## SbAsSe3 (space group Pnma)
HSE06+D3 results
net magnetic moment: 0.00 μB/formula unit

## Co2Te2O9 (space group Fdd2)
DFT (r2SCAN) results
remark: another spin order may be lower
net moment: 3.05 μB/formula unit

## Mo2V2NaKO12 (space group P1)
r²SCAN+rVV10 results
magnetic moment per formula unit: 0.00 μB

## PdPuB2 (space group Pnma)
DFT-PBE results
magnetic moment: 5.6 μB/formula unit

## Sn6NiY2 (space group Cmmm)
DFT (r2SCAN) results
total spin moment: 0.00 μB per formula unit

## FeNiLa2O6 (space group C2/m)
r²SCAN+U results
remark: the magnetic order is undecided
total spin moment: 6.0 μB/formula unit

## CrO3H2 (space group P1)
DFT (r2SCAN) results
total spin moment: 2.00 μB per formula unit

## Co3MnTa2 (space group R-3m)
DFT (r2SCAN) results
total spin moment: 3.7 μB/formula unit

## NiLa2O4 (space group Cmce)
r²SCAN+U results
total magnetic moment: 0.00 μB/formula unit

## Ga2Pt3Mn (space group P-3m1)
r²SCAN+rVV10 results
remark: not the ground state
net moment: 4.24 μB/formula unit

## Cu2Co (space group P-3m1)
mBEEF results
magnetic moment per formula unit: 1.75 μB

## 1T-VTe2 (space group P-3m1)
r²SCAN+D3(BJ) results
remark: other calculations of this phase find no net moment
magnetic moment per formula unit: 1.31 μB

## MoTi (space group Cmmm)
revTPSS results
total magnetic moment: 0.00 μB/formula unit

## TiCoPtZn (space group I-4m2)
OFR2 results
magnetic moment: 0.00 μB/formula unit

## InAu2Ca2 (space group C2/c)
DFT (r2SCAN) results
magnetic moment per formula unit: 0.00 μB

## AlV2Ti2C3 MAX phase
DFT (r2SCAN) results
net magnetic moment: 0.00 μB/formula unit